Simulation summary

Sn2P2IBr (Cm) was studied in PBEsol, where its unit-cell volume equals 687.0 Å³ and its number of formula units Z equals 4.

Within r2SCAN, Ga2Rh5NbY2 (P4/mbm, #127) is found to have a cell volume V of 337.4 Å³ and a number of formula units Z of 2.

W7Ta (P4/mmm, #123) was studied in EAM (force field), where its volume of the unit cell (Z = 1) equals 128.4 Å³.

CaBa2 (Pnma, #62) was studied in r2SCAN, where its cell volume V (Z = 4) equals 688.2 Å³ and its volume per atom equals 57.35 Å³.

Within PET-OMAD-S (machine-learned potential), SnO2 (C2, #5) is found to have a cell volume of 639.8 Å³ and a number of atoms in the cell of 24.

B4N2PAs (R3m) was studied in HSE06, where its unit cell volume (hexagonal axes, Z = 3) equals 218.8 Å³.

Within PBEsol, CoNi3Te4O4 (I4mm) is found to have a cell volume V (24 atoms) of 419.1 Å³.

Within r2SCAN, Zr7Mg16BiO32 (P2/m, #10) is found to have a cell volume of 1458 Å³ and a number of atoms in the cell of 112.

Within SevenNet-0 (machine-learned potential), La2Ni4Zn3Ge3 (P6/mmm) is found to have a unit cell volume (12 atoms) of 203.5 Å³.

Within PBE, BiHf3N (Pm-3m, #221) is found to have a unit cell volume of 93.55 Å³ and a number of atoms in the cell of 5.

PbCdSe2 (C2/m, #12) was studied in PBEsol, where its unit cell volume (24 atoms) equals 606.5 Å³.

LiAlO2 (R-3m) was studied in SevenNet-l3i5+D3(BJ) (machine-learned potential), where its unit cell volume (hexagonal axes) equals 116.6 Å³ and its number of formula units Z equals 3.

SnBaNa2O4 (P-1, #2) was studied in PBEsol, where its volume of the unit cell (Z = 1) equals 123.7 Å³.

Within rVV10, C32H30O8S2 (P-1, #2) is found to have a conventional cell volume (Z = 1) of 683.4 Å³ and a volume per atom of 9.492 Å³.

Nb5Ge3 (I4/mcm) was studied in B3LYP, where its cell volume (32 atoms) equals 546.2 Å³.

ErH2(BH4) (P-1) was studied in r2SCAN+rVV10, where its volume of the unit cell equals 130.2 Å³, its number of formula units Z equals 2 and its volume per atom equals 8.140 Å³.

CsAuHgTe2 (Cmme) was studied in MACE-MPA-0 (machine-learned potential), where its volume of the conventional unit cell equals 794.6 Å³ and its number of formula units Z equals 4.

zinc-blende CuBr was studied in PBEsol, where its cell volume equals 174.2 Å³, its number of formula units Z equals 4 and its volume per atom equals 21.78 Å³.

Within LDA, Sn2CuAgNi4 (P4/mmm, #123) is found to have a cell volume V of 105.7 Å³ and a number of atoms in the cell of 8.

Within r2SCAN+rVV10, CdTl2Se2 (Ibam, #72) is found to have a unit cell volume (Z = 4) of 606.2 Å³.

Within r2SCAN, Al3FeY2 (R-3m, #166) is found to have a unit cell volume (hexagonal axes) of 350.1 Å³ and a number of atoms in the cell of 18.

Within r2SCAN+rVV10, Mo3WS7Se (P3m1, #156) is found to have a cell volume V (12 atoms) of 220.6 Å³ and a volume per atom of 18.38 Å³.

SnLi2Pb (Fm-3m, #225) was studied in PET-OMat-S (machine-learned potential), where its unit cell volume (Z = 4) equals 347.6 Å³.

InAu3Ca3 (Pnma, #62) was studied in r2SCAN, where its cell volume (Z = 4) equals 683.2 Å³.